DFT results

[DFT (LDA)] cubic MoCr₄Pt (#216): DOS within ~0.4 eV of EF = 0.950 states/eV per atom
[DFT-r2SCAN] tetragonal MgCdRh₈Zn₄Sn₂ (#139), cell parameters taken from MgCdRh₈Zn₄Ge₂: DOS within ~0.4 eV of EF = 0.305 states/eV per atom, Voigt–Reuss–Hill shear modulus = 93.64 GPa, Hill Young's modulus EH = 247.3 GPa, elastic modulus C11 = 324.1 GPa, elastic modulus C12 = 187.8 GPa, elastic modulus C13 = 185.4 GPa